Calculated properties

When SrCuO2 [Cmcm] is calculated with LDA, the net magnetic moment is 0.00 μB per formula unit. When KH2SeI [Pmma] is calculated with rev-vdW-DF2, the net magnetic moment is 0.00 μB per formula unit. When La₄Cu₆MnS₁₀ [P-1, no. 2] is calculated with r²SCAN+D3 (remark: D3 may have made this false; in its own antiferromagnetic order), the net magnetic moment is 0.00 μB per formula unit. We ran r²SCAN on AgCr₂BiCl₈ [I422, no. 97] (remark: not the ground state) and found that its net magnetic moment is 8.00 μB per formula unit. We ran r²SCAN on ScCr3ZnO8 [P63mc] (remark: another spin order may be lower) and found that its net magnetic moment is 6.99 μB per formula unit. When Ti₃Fe₅ZnSn₃ [P3m1, no. 156] is calculated with r²SCAN+rVV10, the net magnetic moment is 0.00 μB per formula unit. We ran HSEsol on pyrochlore Y2Ti2O7 [Fd-3m] and found that its net magnetic moment is 0.00 μB per formula unit. When Hf₃TiRu₂ [P4/mmm, no. 123] is calculated with r²SCAN, the net magnetic moment is 0.00 μB per formula unit. We ran r²SCAN+rVV10 on BaPd₂SbAs [I4mm, no. 107] and found that its net magnetic moment is 0.00 μB per formula unit. When Th₂OsSi₃ [Imm2, no. 44] is calculated with r²SCAN, the net magnetic moment is 0.00 μB per formula unit. We ran PBE+U on Eu₇F₁₂ClBr [P-6, no. 174] (remark: another spin order may be lower) and found that its net magnetic moment is 48.99 μB per formula unit. When LiY₇Cu₁₆O₃₂ [P1, no. 1] is calculated with HSE (remark: the magnetic order is undecided), the net magnetic moment is 2.00 μB per formula unit. We ran r²SCAN on Gd₂Ni₂O₇ [Fd-3m, no. 227] (remark: the magnetic order is undecided) and found that its net magnetic moment is 0.00 μB per formula unit. When cubic caesium silver antimony chloride is calculated with r²SCAN, the net magnetic moment is 0.00 μB per formula unit. We ran r²SCAN0 on RaF₂ (radium difluoride) [P4/nmm, no. 129] and found that its net magnetic moment is 0.00 μB per formula unit. We ran LDA on MnCo₂Ni [Pmm2, no. 25] (remark: another spin order may be lower) and found that its net magnetic moment is 4.76 μB per formula unit.